Computed values

According to r2SCAN+rVV10, C9H13Cl2CuN3 (No. 2) has a mean atoms-in-molecules (AIM) charge on N of -1.23 e, a mean atoms-in-molecules (AIM) charge on H of 0.14 e, a mean atoms-in-molecules (AIM) charge on Cu of 1.06 e, a mean atoms-in-molecules (AIM) charge on C of 0.26 e and a mean atoms-in-molecules (AIM) charge on Cl of -0.72 e.

According to r2SCAN meta-GGA, Gd3Y13O24 (No. 5) has a mean atoms-in-molecules (AIM) charge on Gd of 2.12 e, a mean atoms-in-molecules (AIM) charge on Y of 2.21 e and a mean atoms-in-molecules (AIM) charge on O of -1.46 e.

According to r2SCAN meta-GGA, Ba2Rh2Ga3 (No. 12) has a mean atoms-in-molecules (AIM) charge on Ba of 1.12 e, a mean atoms-in-molecules (AIM) charge on Rh of -1.02 e and a mean atoms-in-molecules (AIM) charge on Ga of -0.07 e.

At the r2SCAN meta-GGA level, LaZn9Al2 (I41/amd) shows a mean atoms-in-molecules (AIM) charge on La of 1.45 e, a mean atoms-in-molecules (AIM) charge on Zn of -0.35 e and a mean atoms-in-molecules (AIM) charge on Al of 0.87 e.

According to r2SCAN meta-GGA, In2TiO5 (Pnma) has a mean atoms-in-molecules (AIM) charge on In of 1.97 e, a mean atoms-in-molecules (AIM) charge on Ti of 2.34 e and a mean atoms-in-molecules (AIM) charge on O of -1.26 e.

According to r2SCAN meta-GGA, La4Sn5Ge2 (No. 10) has a mean atoms-in-molecules (AIM) charge on La of 1.41 e, a mean atoms-in-molecules (AIM) charge on Sn of -0.73 e and a mean atoms-in-molecules (AIM) charge on Ge of -1.00 e.

At the r2SCAN+rVV10 level, Pb2UCl8 (C2/m) shows a mean atoms-in-molecules (AIM) charge on Pb of 1.38 e, a mean atoms-in-molecules (AIM) charge on U of 2.40 e and a mean atoms-in-molecules (AIM) charge on Cl of -0.65 e.

According to r2SCAN meta-GGA, SrMg4Ag (Pmma) has a mean atoms-in-molecules (AIM) charge on Sr of 1.25 e, a mean atoms-in-molecules (AIM) charge on Mg of 0.63 e and a mean atoms-in-molecules (AIM) charge on Ag of -3.75 e.

At the r2SCAN meta-GGA level, YRh2Sn (P63/mmc) shows a mean atoms-in-molecules (AIM) charge on Y of 1.74 e, a mean atoms-in-molecules (AIM) charge on Rh of -1.02 e and a mean atoms-in-molecules (AIM) charge on Sn of 0.30 e.

At the r2SCAN+rVV10 level, C20H24N6NiO4 (No. 2) shows a mean atoms-in-molecules (AIM) charge on N of -0.85 e, a mean atoms-in-molecules (AIM) charge on H of 0.13 e, a mean atoms-in-molecules (AIM) charge on Ni of 0.94 e, a mean atoms-in-molecules (AIM) charge on C of 0.19 e and a mean atoms-in-molecules (AIM) charge on O of -0.70 e.

At the r2SCAN+rVV10 level, Rb4YAc3S8 (No. 166) shows a mean atoms-in-molecules (AIM) charge on Rb of 0.80 e, a mean atoms-in-molecules (AIM) charge on Y of 2.06 e, a mean atoms-in-molecules (AIM) charge on Ac of 2.06 e and a mean atoms-in-molecules (AIM) charge on S of -1.43 e.

According to r2SCAN+U, CaYV2O6 (No. 4) has a mean atoms-in-molecules (AIM) charge on Ca of 1.60 e, a mean atoms-in-molecules (AIM) charge on Y of 2.24 e, a mean atoms-in-molecules (AIM) charge on V of 2.07 e and a mean atoms-in-molecules (AIM) charge on O of -1.33 e.

At the r2SCAN+rVV10 level, Ba4SbTe2I (No. 10) shows a mean atoms-in-molecules (AIM) charge on Ba of 1.38 e, a mean atoms-in-molecules (AIM) charge on Sb of -1.85 e, a mean atoms-in-molecules (AIM) charge on Te of -1.42 e and a mean atoms-in-molecules (AIM) charge on I of -0.83 e.

According to r2SCAN+rVV10, Y4SbPSe2 (P2/m) has a mean atoms-in-molecules (AIM) charge on Y of 1.75 e, a mean atoms-in-molecules (AIM) charge on Sb of -1.81 e, a mean atoms-in-molecules (AIM) charge on P of -2.07 e and a mean atoms-in-molecules (AIM) charge on Se of -1.56 e.

At the r2SCAN+U level, Na5Cu3HAs4O16 (No. 2) shows a mean atoms-in-molecules (AIM) charge on Na of 0.89 e, a mean atoms-in-molecules (AIM) charge on Cu of 1.28 e, a mean atoms-in-molecules (AIM) charge on H of 0.66 e, a mean atoms-in-molecules (AIM) charge on As of 2.80 e and a mean atoms-in-molecules (AIM) charge on O of -1.26 e.

At the r2SCAN meta-GGA level, YAsS (No. 139) shows a mean atoms-in-molecules (AIM) charge on Y of 1.94 e, a mean atoms-in-molecules (AIM) charge on As of -0.57 e and a mean atoms-in-molecules (AIM) charge on S of -1.37 e.

According to r2SCAN meta-GGA, Ag5InGa2 (Immm) has a mean atoms-in-molecules (AIM) charge on Ag of -0.12 e, a mean atoms-in-molecules (AIM) charge on In of 0.28 e and a mean atoms-in-molecules (AIM) charge on Ga of 0.16 e.

At the r2SCAN meta-GGA level, Rb2MnSc2S6 (No. 12) shows a mean atoms-in-molecules (AIM) charge on Rb of 0.83 e, a mean atoms-in-molecules (AIM) charge on Mn of 1.39 e, a mean atoms-in-molecules (AIM) charge on Sc of 1.88 e and a mean atoms-in-molecules (AIM) charge on S of -1.13 e.

At the r2SCAN meta-GGA level, CaYRh4Sn2 (No. 187) shows a mean atoms-in-molecules (AIM) charge on Ca of 1.39 e, a mean atoms-in-molecules (AIM) charge on Y of 1.74 e, a mean atoms-in-molecules (AIM) charge on Rh of -0.94 e and a mean atoms-in-molecules (AIM) charge on Sn of 0.31 e.

At the r2SCAN meta-GGA level, Zr3NiPt2ZnAl2 (No. 38) shows a mean atoms-in-molecules (AIM) charge on Zr of 1.70 e, a mean atoms-in-molecules (AIM) charge on Ni of -2.35 e, a mean atoms-in-molecules (AIM) charge on Pt of -2.61 e, a mean atoms-in-molecules (AIM) charge on Zn of -0.21 e and a mean atoms-in-molecules (AIM) charge on Al of 1.35 e.

According to r2SCAN+rVV10, K2CeBiSe4 (No. 10) has a mean atoms-in-molecules (AIM) charge on K of 0.80 e, a mean atoms-in-molecules (AIM) charge on Ce of 1.81 e, a mean atoms-in-molecules (AIM) charge on Bi of 1.20 e and a mean atoms-in-molecules (AIM) charge on Se of -1.15 e.

According to r2SCAN meta-GGA, ScCo2CP (No. 63) has a mean atoms-in-molecules (AIM) charge on Sc of 1.71 e, a mean atoms-in-molecules (AIM) charge on Co of 0.17 e, a mean atoms-in-molecules (AIM) charge on C of -1.35 e and a mean atoms-in-molecules (AIM) charge on P of -0.70 e.

According to r2SCAN meta-GGA, K2LiInP2 (Cmce) has a mean atoms-in-molecules (AIM) charge on K of 0.76 e, a mean atoms-in-molecules (AIM) charge on Li of 0.87 e, a mean atoms-in-molecules (AIM) charge on In of 0.74 e and a mean atoms-in-molecules (AIM) charge on P of -1.56 e.

According to r2SCAN meta-GGA, La6Cu2Sn7 (No. 12) has a mean atoms-in-molecules (AIM) charge on La of 1.35 e, a mean atoms-in-molecules (AIM) charge on Cu of -0.44 e and a mean atoms-in-molecules (AIM) charge on Sn of -1.03 e.